Crystal & Space group & Theory & Remark & Magnetic moment [μB/formula unit] \\
\hline
orthorhombic Ta$_3$Ni$_3$IrB$_2$ & Amm2 & GGA-PBE & - & 0.00 \\
monoclinic Li$_3$EuBi$_2$S$_6$ & C2/m & HSE06 hybrid DFT & another spin order may be lower & 6.0 \\
C15 Laves phase CeIr$_2$ & - & HSE06+D3 & - & 0.00 \\
cubic Rb$_2$MnCl$_6$ & Fm$\bar{3}$m & r²SCAN+U & - & 0.00 \\
trigonal BaCa$_2$MgSi$_2$O$_8$ & P$\bar{3}$ & r2SCAN meta-GGA & - & 0.00 \\
GdV2Al20 & Fd-3m & r2SCAN meta-GGA & - & 0.00 \\
tetragonal GaMo$_2$O$_6$ & P4$_2$/mnm & GGA-PBEsol & - & 0.00 \\
tetragonal Cs$_3$AgI$_4$ & P$\bar{4}$2$_1$c & r²SCAN+rVV10 & - & 0.00 \\